With DFT (PBEsol), we obtain for Sr₄Si₃GeF₄ in Pm, #6 a cell volume V of 238.9 Å³ and a number of formula units Z of 1.
With r2SCAN meta-GGA, we obtain for tantalum diarsenide (TaAs₂) in P6₄22, #181 a cell volume of 150.7 Å³ and a number of atoms in the cell of 9.